Simulation summary

When hexagonal Lu2MoFe3 (P6_3/mmc, hexagonal) is calculated with r2SCAN, the net moment per formula unit is 0.00 μB.
When tetragonal Cr2NiIr9 (P4/mmm, tetragonal) is calculated with r2SCAN, the net moment per formula unit is 1.49 μB.
We ran r2SCAN+U on α-sodium cobalt phosphate and found that its net moment per formula unit is 0.00 μB.
When Sr3Mn2FeO9 (P3m1) is calculated with HSE06 (remark: another spin order may be lower), the net moment per formula unit is 4.00 μB.
When orthorhombic Mg5Co6Al (Immm, orthorhombic) is calculated with mBEEF (remark: another spin order may be lower), the net moment per formula unit is 8.44 μB.
We ran r2SCAN on tetragonal Li2Mn2O3 (I-4m2, tetragonal) and found that its net moment per formula unit is 0.00 μB.
When orthorhombic sodium tetrafluoroaluminate (Cmcm, orthorhombic) is calculated with r2SCAN+rVV10, the net moment per formula unit is 0.00 μB.
When V2H (P-4m2) is calculated with r2SCAN, the net moment per formula unit is 0.00 μB.
When tetragonal Ag5AlS4 (P-42_1m, tetragonal) is calculated with r2SCAN+rVV10, the net moment per formula unit is 0.00 μB.
We ran r2SCAN on cubic Sc4MgNi (F-43m, cubic) (remark: the magnetic order is undecided) and found that its net moment per formula unit is 1.47 μB.
When tetragonal Be2SiC2 (P4_2/nmc, tetragonal) is calculated with r2SCAN, the net moment per formula unit is 0.00 μB.
When triclinic C10H11Cl4CuN3 (P-1, triclinic) is calculated with r2SCAN+rVV10, the net moment per formula unit is 0.00 μB.